Within BEEF-vdW, monoclinic K$_2$CaHfS$_4$ (potassium calcium hafnium sulfide) (P2/m) is found to have a unit cell volume (8 atoms) of 202.1 Å³ and a volume per atom of 25.26 Å³.
Within r2SCAN, rhombohedral Sr-Pd-In compound SrPd$_2$In (R$\bar{3}$m) is found to have a cell volume (hexagonal axes) of 287.0 Å³, a number of formula units Z of 3 and a volume per atom of 23.92 Å³.
trigonal SrGa$_2$Si$_2$ (strontium gallium silicide) (P$\bar{3}$m1) was studied in r2SCAN, where its cell volume (Z = 1) equals 112.0 Å³.
tetragonal InPS$_4$ (I$\bar{4}$) was studied in r2SCAN, where its unit cell volume (12 atoms) equals 298.3 Å³.
Within PW91, trigonal SrAl$_2$Si$_2$ (strontium aluminum silicide) (P$\bar{3}$m1) is found to have a unit cell volume (Z = 1) of 114.4 Å³ and a volume per atom of 22.88 Å³.
Within r2SCAN, orthorhombic LiSrCeS$_3$ (lithium strontium cerium sulfide) (Pnma) is found to have a cell volume V of 540.2 Å³ and a number of atoms in the cell of 24.
Within PET-OMAD-S (machine-learned potential), cubic La (Im$\bar{3}$m) is found to have a cell volume V of 67.05 Å³ and a number of atoms in the cell of 2.
orthorhombic W$_3$MoS$_4$Se$_4$ (Pmm2) was studied in GFN1-xTB (tight binding) (remark: doubtful: it relaxed to a cell whose proportions differ from the given one's by over 8%), where its cell volume (12 atoms) equals 215.7 Å³.
Re2S3Se (P-6m2) was studied in rev-vdW-DF2, where its unit cell volume equals 216.0 Å³, its number of atoms in the cell equals 12 and its volume per atom equals 18.00 Å³.
tetragonal SrMg$_2$Ge (strontium magnesium germanide) (P4$_2$/mmc) was studied in r2SCAN, where its conventional cell volume (8 atoms) equals 235.3 Å³.
Within MACE-MPA-0 (machine-learned potential), trigonal Ti$_4$Al$_2$CN (P$\bar{3}$m1) is found to have a unit-cell volume (Z = 1) of 108.2 Å³.
Within r2SCAN, hexagonal Hf-Pt-Al compound Hf$_6$PtAl$_2$ (P$\bar{6}$2m) is found to have a unit cell volume of 180.3 Å³ and a number of formula units Z of 1.
PdGeSe4 (P2/m) was studied in r2SCAN+rVV10, where its unit cell volume equals 135.4 Å³, its number of formula units Z equals 1 and its volume per atom equals 22.57 Å³.
B2 RhAl was studied in LDA, where its volume of the conventional unit cell equals 25.81 Å³ and its number of atoms in the cell equals 2.
tetragonal HfZr$_2$TiS$_8$ (hafnium zirconium titanium sulfide) (I$\bar{4}$2m) was studied in PBE, where its unit-cell volume (24 atoms) equals 492.5 Å³ and its volume per atom equals 20.52 Å³.
tetragonal Mn-Rh-Ag compound MnRh$_5$Ag$_2$ (I4/mmm) was studied in PBEsol (remark: not the ground state), where its cell volume (Z = 2) equals 224.9 Å³.
rhombohedral MnCr$_2$SnO$_6$ (manganese chromium tin oxide) (R3) was studied in r2SCAN+U, where its unit cell volume (hexagonal axes) equals 321.9 Å³, its number of atoms in the cell equals 30 and its volume per atom equals 10.73 Å³.
orthorhombic W$_9$Al$_2$Si (tungsten aluminum silicide) (Immm) was studied in r2SCAN, where its unit cell volume equals 368.6 Å³ and its number of atoms in the cell equals 24.
Within r2SCAN+rVV10, tetragonal BaSrPb$_2$O$_6$ (barium strontium lead oxide) (P4mm) is found to have a conventional cell volume of 153.9 Å³ and a number of atoms in the cell of 10.
hexagonal Ca$_4$Ga$_3$Si$_5$ (calcium gallium silicide) (P$\bar{6}$m2) was studied in r2SCAN, where its cell volume (12 atoms) equals 253.3 Å³.
Within LDA, hexagonal CrSe (chromium selenide) (P6$_3$/mmc) is found to have a cell volume of 62.07 Å³ and a number of atoms in the cell of 4.
Within HSEsol, hexagonal CaRh$_3$Ge$_2$ (calcium rhodium germanide) (P6/mmm) is found to have a unit cell volume of 99.39 Å³ and a number of atoms in the cell of 6.
Ni$_2$GaO$_2$(BO$_3$) ludwigite was studied in r2SCAN+U, where its volume of the unit cell (36 atoms) equals 333.7 Å³.
orthorhombic IrAsO$_5$ (P2$_1$2$_1$2) was studied in r2SCAN+rVV10, where its unit-cell volume (Z = 8) equals 573.4 Å³ and its volume per atom equals 10.24 Å³.
tetragonal Zr-Pd compound ZrPd$_2$ (I4/mmm) was studied in r2SCAN+D3(BJ)-ATM, where its unit cell volume equals 102.1 Å³ and its number of formula units Z equals 2.
tetragonal ZrMn$_2$B$_2$ (zirconium manganese boride) (I4/mmm) was studied in PBEsol, where its volume of the conventional unit cell (Z = 2) equals 104.3 Å³ and its volume per atom equals 10.43 Å³.
AgHg(CO3)F (P-6) was studied in r2SCAN, where its unit cell volume equals 98.35 Å³, its number of atoms in the cell equals 7 and its volume per atom equals 14.05 Å³.
tetragonal Ta$_2$B (tantalum boride) (I4/mcm) was studied in PET-MAD-S 1.6 (machine-learned potential), where its cell volume V (12 atoms) equals 163.1 Å³.
Within r2SCAN, hexagonal Ti$_4$Ag$_2$Au$_3$C$_3$ (titanium silver gold carbide) (P6$_3$/mmc) is found to have a unit-cell volume of 336.0 Å³ and a number of formula units Z of 2.
cubic Cu$_3$N (copper nitride) (Pm$\bar{3}$m) was studied in PBE, where its unit cell volume equals 56.08 Å³, its number of atoms in the cell equals 4 and its volume per atom equals 14.02 Å³.
Within revPBE, NbF5 (C2/m) (remark: it relaxed far from the starting structure) is found to have a unit cell volume of 1385 Å³ and a number of atoms in the cell of 48.
YNbS4 (C2/c) was studied in MACE-MPA-0 (machine-learned potential), where its cell volume V equals 528.0 Å³ and its number of formula units Z equals 4.